When a stack of two SnI₂ monolayers is calculated with r2SCAN+rVV10, the energy per unit area required to separate the layers is 0.185 J m⁻², the interlayer shear stiffness is 8.8 GPa/nm and the interlayer gap d_gap (nucleus to nucleus) is 3.326 Å. We ran r2SCAN+rVV10 on rhombohedral IGZO(112̄0)/cubic barium fluoride (111) and found that its work per unit area to separate the interface into two free surfaces is 0.90 J m⁻², its shortest nearest-neighbour distance across the interface is 1.98 Å and its interfacial dipole is 1.17 eV.